DFT results

1. SnSr₃Se₄ (space group Pmn2₁): r2SCAN meta-GGA magnetic moment 0.00 μB per formula unit